First-principles data

InCrB2O6 (R-3, no. 148)
functional: r²SCAN+U
mean local plus induced spin moment per Cr atom: 3 Bohr magnetons

BaCu2Si2O7 (Pnma)
functional: r²SCAN+U
mean local plus induced spin moment per Cu atom: 1 Bohr magnetons